First-principles data

We ran r2SCAN+rVV10 on a learned potential's paths on Cd migration by the vacancy mechanism in wurtzite CdS [P63mc] (charge: 2, path: the easiest that leads in all three directions) and found that its migration barrier in all three directions is 0.79 eV.
We ran r2SCAN on a learned potential's paths on scandium vacancy migration in Sc5Ge2Te2 [Cmce] (path: the easiest that leads in all three directions) and found that its migration barrier in all three directions is 1.86 eV.